{"formula": "monoclinic Mn2OF2", "sg": "#9", "xc": "DFT (r2SCAN)", "formation energy [eV/atom]": -2.45}
{"formula": "cubic Pd4Al5Si3", "sg": "#215", "xc": "DFT-PBEsol", "formation energy [eV/atom]": -0.56}